Computed values

Compound & Space group & Method & Volume per atom [Å^3/atom] \\
\hline
K4HI3 & Pm-3m & AM05 & 42.4 \\